DFT results

Task: estimate the r2SCAN with HSE06 band edges result for a Ge-site vacancy (V_{Ge}) in Na2Ga2GeO6 in C2/m, no. 12 (remark: further charges may be stable).
Answer: emission width at 300 K (electron capture at charge +1) 0.72 eV

Q: What does r2SCAN with HSE06 band edges give for a Ni substitutional on Ti (Ni_{Ti}) in cubic strontium titanium oxide in Pm-3m, no. 221 (remark: further charges may be stable; The perfect crystal gains by a distortion that a defect or a carrier set off in another calculation, so it is probably unstable at 0 K, and these numbers are for the undistorted form)?
A: The emission width at 300 K (electron capture at charge -1) is 0.70 eV.

Q: What does r2SCAN with HSE06 band edges give for a Cl interstitial defect (Cl_{i}) in c-indium sesquioxide (remark: further charges may be stable)?
A: The emission width at 300 K (hole capture at charge -1) is 0.47 eV.

Q: What does r2SCAN with HSE06 band edges give for N on O's site in Ca3ZrSi2O9 in P21/c (site 4e at 0.38 0.61 0.73)?
A: The emission width at 300 K (electron capture at charge 0) is 0.81 eV.

Q: What does r2SCAN with HSE06 band edges give for a C substitutional on O (C_{O}) in delafossite copper scandium oxide in R-3m, no. 166?
A: The emission width at 300 K (electron capture at charge 0) is 0.44 eV.

Task: estimate the r2SCAN with HSE06 band edges result for a Ti substitutional on Nb (Ti_{Nb}) in Ba2TmNbO6 in Fm-3m, no. 225.
Answer: emission width at 300 K (electron capture at charge 0) 0.67 eV

Task: estimate the r2SCAN with HSE06 band edges result for S vacancy in Sc2SeS2 in Immm (remark: further charges may be stable).
Answer: emission width at 300 K (hole capture at charge +1) 0.41 eV

Task: estimate the r2SCAN with HSE06 band edges result for interstitial Ta in BiTa7O19 in P-6c2 (remark: further charges may be stable).
Answer: emission width at 300 K (hole capture at charge +4) 0.69 eV

Q: What does r2SCAN with HSE06 band edges give for a F-site vacancy (V_{F}) in ZnTaO3F in P-1, no. 2 (remark: further charges may be stable)?
A: The emission width at 300 K (hole capture at charge -1) is 0.71 eV.

Task: estimate the r2SCAN+rVV10 with HSE06 band edges result for a F substitutional on S (F_{S}) in platinum(IV) sulfide (PtS2) in R-3m, no. 166.
Answer: emission width at 300 K (hole capture at charge 0) 0.20 eV

Q: What does r2SCAN with HSE06 band edges give for a Bi-site vacancy (V_{Bi}) in Ba2LaBiO6 in C2/m, no. 12?
A: The emission width at 300 K (hole capture at charge -1) is 0.52 eV.

Task: estimate the r2SCAN+rVV10 with HSE06 band edges result for a Ga substitutional on Be (Ga_{Be}) in beryllium hypophosphite (Be(H2PO2)2) in P41212, no. 92.
Answer: emission width at 300 K (hole capture at charge 0) 0.90 eV

Q: What does r2SCAN+rVV10 with HSE06 band edges give for Ba on Rb's site in RbTi2Br9 in P2/c?
A: The emission width at 300 K (hole capture at charge 0) is 0.31 eV.

Task: estimate the r2SCAN with HSE06 band edges result for a N substitutional on O (N_{O}) in ZnGaAlO4 in Imma, no. 74 (8i site at (0.23, 0.25, 0.02)).
Answer: emission width at 300 K (electron capture at charge 0) 0.68 eV

Task: estimate the r2SCAN with HSE06 band edges result for a Sc self-interstitial (Sc_{i}) in ScInO3 in R-3, no. 148 (remark: further charges may be stable).
Answer: emission width at 300 K (hole capture at charge +2) 0.65 eV

Task: estimate the r2SCAN+rVV10 with HSE06 band edges result for a Se self-interstitial (Se_{i}) in ordered MgTe0.25Se0.75 in R3m, no. 160 (remark: further charges may be stable).
Answer: emission width at 300 K (hole capture at charge -1) 0.62 eV

Task: estimate the r2SCAN with HSE06 band edges result for a Li substitutional on Be (Li_{Be}) in BeGeN2 in Pna21, no. 33 (remark: further charges may be stable).
Answer: emission width at 300 K (electron capture at charge 0) 0.56 eV

Q: What does r2SCAN with HSE06 band edges give for a C-site vacancy (V_{C}) in 4H-silicon carbide (Wyckoff position 2a (0, 0, 0.19))?
A: The emission width at 300 K (hole capture at charge +1) is 0.51 eV.

Q: What does r2SCAN with HSE06 band edges give for a vanadium substitutional on Nb in monoclinic aluminium niobate in C2/m, no. 12 (remark: Its formation energy is below zero at every Fermi level, so either the crystal takes up this defect in bulk, or a competing phase that would limit it isn't listed)?
A: The emission width at 300 K (hole capture at charge -1) is 0.69 eV.

Task: estimate the r2SCAN with HSE06 band edges result for a Cr substitutional on Y (Cr_{Y}) in hexagonal yttrium oxide sulfide in P-3m1, no. 164.
Answer: emission width at 300 K (electron capture at charge 0) 0.64 eV

Q: What does r2SCAN with HSE06 band edges give for a Co substitutional on Ca (Co_{Ca}) in scheelite-type calcium selenate (remark: further charges may be stable)?
A: The emission width at 300 K (hole capture at charge -2) is 0.75 eV.

Task: estimate the r2SCAN+rVV10 with HSE06 band edges result for a P-site vacancy (V_{P}) in BaCaZnP2 in Cmc21, no. 36 (Wyckoff position 4a (0, 0.45, 0.51)) (remark: further charges may be stable).
Answer: emission width at 300 K (electron capture at charge +2) 0.30 eV

Q: What does DD-RSH-CAM give for a K interstitial defect (K_{i}) in ferroelectric orthorhombic hafnium dioxide (remark: further charges may be stable)?
A: The emission width at 300 K (hole capture at charge 0) is 0.74 eV.

Task: estimate the r2SCAN+rVV10 with HSE06 band edges result for a Ga antisite on the Se site (Ga_{Se}) in calcium selenogallate (CaGa2Se4) in I422, no. 97 (remark: further charges may be stable).
Answer: emission width at 300 K (hole capture at charge 0) 0.47 eV

Task: estimate the r2SCAN with HSE06 band edges result for a Si antisite on the Mg site (Si_{Mg}) in olivine-type Mg2SiSe4 (Wyckoff position 4a (0, 0, 0)).
Answer: emission width at 300 K (electron capture at charge +1) 0.39 eV

Q: What does r2SCAN with HSE06 band edges give for a P self-interstitial (P_{i}) in chalcopyrite ZGP in I-42d, no. 122?
A: The emission width at 300 K (hole capture at charge -1) is 0.25 eV.

Q: What does r2SCAN with HSE06 band edges give for a H interstitial defect (H_{i}) in quartz-type boron arsenate?
A: The emission width at 300 K (hole capture at charge -1) is 0.80 eV.

Task: estimate the HSE06 hybrid DFT result for an O-site vacancy (V_{O}) in bixbyite dysprosium(III) oxide.
Answer: emission width at 300 K (hole capture at charge +1) 0.60 eV

Q: What does r2SCAN+rVV10 with HSE06 band edges give for a F substitutional on Te (F_{Te}) in defect chalcopyrite CdAl2Te4 in I-4, no. 82?
A: The emission width at 300 K (electron capture at charge 0) is 0.48 eV.

Q: What does r2SCAN+rVV10 with HSE06 band edges give for a Sb antisite on the Ga site (Sb_{Ga}) in ordered GaSb0.25As0.75 in P-43m, no. 215 (remark: further charges may be stable)?
A: The emission width at 300 K (electron capture at charge +2) is 0.26 eV.

Q: What does r2SCAN with HSE06 band edges give for a Ba antisite on the La site (Ba_{La}) in BaLa2ZnO5 in I4/mcm, no. 140 (remark: further charges may be stable)?
A: The emission width at 300 K (electron capture at charge 0) is 0.59 eV.

Task: estimate the r2SCAN with HSE06 band edges result for a Si-site vacancy (V_{Si}) in Na5Pr4Si4O16F in I-4, no. 82.
Answer: emission width at 300 K (hole capture at charge -4) 0.62 eV